First-principles data

[DFT-LDA] ordered LaSe₀.₅S₀.₅At (Cm) (remark: doubtful: it includes the strain energy of another functional's geometry): ΔH_mix relative to LaSAt (R3̄m) and LaSeAt (R3̄m) = 11.51 meV/atom